Simulation summary

## trigonal AgZr (P-3m1)
DFT-r2SCAN results
c-axis resistivity–mean free path product: 25.43 10⁻¹⁶ Ω m²